Within r2SCAN, Sc2O2S (P-3m1) is found to have a 3d-projected electron count per Sc site in the occupied bands of 1.3, a centre of gravity of the occupied Sc 3d states with respect to the top of the valence band of -3.57 eV, a 2p-projected electron count per O site in the occupied bands of 4.9, a centre of gravity of the occupied O 2p states with respect to the top of the valence band of -3.66 eV, a 3p-projected electron count per S site in the occupied bands of 4.9 and a centre of gravity of the occupied S 3p states with respect to the top of the valence band of -2.11 eV.